Simulation summary

| formula | symmetry | functional | result |
|---|---|---|---|
| Ag2SrBaS2F2 | P4mm | r2SCAN | electron DOS mass mde 0.41 mₑ; CB effective density of states at 300 K 6.6e+18 per cm³; ΔE to next CB 1.53 eV; effective hole mass 1.2 mₑ; density of states effective mass of holes 3.5 mₑ; Nv at 300 K 1.6e+20 per cm³ |
| γ-anhydrous calcium sulfate | P6_422 | r2SCAN | electron DOS mass mde 0.65 mₑ; CB effective density of states at 300 K 1.3e+19 per cm³; ΔE to next CB 1.34 eV; effective hole mass 4.7 mₑ; density of states effective mass of holes 4.2 mₑ; Nv at 300 K 2.1e+20 per cm³ |
| C2H8Ag2ClN5O3S2 | P-1 | r2SCAN+rVV10 | electron DOS mass mde 12 mₑ; CB effective density of states at 300 K 1e+21 per cm³; ΔE to next CB 0.05 eV; effective hole mass 3.4 mₑ; density of states effective mass of holes 3.6 mₑ; Nv at 300 K 1.7e+20 per cm³ |
| Cd2UTcO8 | Cmmm | r2SCAN | electron DOS mass mde 7.1 mₑ; CB effective density of states at 300 K 4.7e+20 per cm³; spacing of the two lowest conduction bands in the spin channel of the CBM 0.01 eV; effective hole mass 2.0 mₑ; density of states effective mass of holes 2.1 mₑ; Nv at 300 K 7.5e+19 per cm³ |
| NaAu(CN3S2)2·3H2O | P-1 | r2SCAN+rVV10 | electron DOS mass mde 4.6 mₑ; CB effective density of states at 300 K 2.4e+20 per cm³; ΔE to next CB 0.04 eV; effective hole mass 7.5 mₑ; density of states effective mass of holes 7.7 mₑ; Nv at 300 K 5.4e+20 per cm³ |
| NbRb2I5Cl | I4mm | r2SCAN+rVV10 | electron DOS mass mde 2.0 mₑ; CB effective density of states at 300 K 6.8e+19 per cm³; spacing of the two lowest conduction bands in the spin channel of the CBM 0.06 eV; effective hole mass 11 mₑ; density of states effective mass of holes 7.4 mₑ; Nv at 300 K 5e+20 per cm³ |
| CdK2BrCl3 | Immm | r2SCAN+rVV10 | electron DOS mass mde 0.54 mₑ; CB effective density of states at 300 K 1e+19 per cm³; ΔE to next CB 1.85 eV; effective hole mass 0.88 mₑ; density of states effective mass of holes 2.1 mₑ; Nv at 300 K 7.9e+19 per cm³ |
| EuSrCl2F2 | P4mm | r2SCAN | electron DOS mass mde 0.40 mₑ; CB effective density of states at 300 K 6.4e+18 per cm³; spacing of the two lowest conduction bands in the spin channel of the CBM 0.64 eV; spin splitting between the conduction band edges 0.19 eV; density of states effective mass of holes 32 mₑ; Nv at 300 K 4.6e+21 per cm³ |
| C16H20O3S | Cc | r2SCAN+rVV10 | electron DOS mass mde 6.2 mₑ; CB effective density of states at 300 K 3.9e+20 per cm³; ΔE to next CB 0.00 eV; effective hole mass 5.7 mₑ; density of states effective mass of holes 10 mₑ; Nv at 300 K 8.4e+20 per cm³ |
| TlCuCoCl6 | P1 | r2SCAN+U+rVV10 | electron DOS mass mde 5.9 mₑ; CB effective density of states at 300 K 3.6e+20 per cm³; spacing of the two lowest conduction bands in the spin channel of the CBM 0.04 eV; effective hole mass 2.7 mₑ; density of states effective mass of holes 3.1 mₑ; Nv at 300 K 1.3e+20 per cm³ |
| Rb2BiPuTe4 | P2/m | r2SCAN+rVV10 | electron DOS mass mde 7.9 mₑ; CB effective density of states at 300 K 5.5e+20 per cm³; spacing of the two lowest conduction bands in the spin channel of the CBM 0.12 eV; effective hole mass 0.66 mₑ; density of states effective mass of holes 2.3 mₑ; Nv at 300 K 8.5e+19 per cm³ |
| VSrO3Cl | Pnma | r2SCAN | electron DOS mass mde 3.8 mₑ; CB effective density of states at 300 K 1.9e+20 per cm³; ΔE to next CB 0.00 eV; effective hole mass 2.9 mₑ; density of states effective mass of holes 5.3 mₑ; Nv at 300 K 3.1e+20 per cm³ |